| Crystal | Space group | Method | Result |
|---|---|---|---|
| tetragonal O2S3Sb3 | I4/mmm | r2SCAN+rVV10 | unit cell volume 605.1 Å³; number of formula units Z 4 |
| monoclinic Br3Cd2Cl3 | C2 | DFT (PBEsol) | unit cell volume 565.0 Å³; number of atoms in the cell 16 |
| tetragonal BaHg3Te | P4/nmm | DFT (r2SCAN) | unit cell volume 370.0 Å³; number of atoms in the cell 10 |
| tetragonal CaPd2Sn | P4/mmm | hybrid DFT (HSE06) | unit cell volume (Z = 1) 76.80 Å³; volume per atom 19.20 Å³ |